formula & symmetry & case & method & calculated widest gap near the Fermi level [eV] & calculated gap between filled and empty levels [eV] \\
\hline
Ga4N3As & Pm & Si substituting for As, 1 in 4 & r²SCAN & 0.429 & 0.000 \\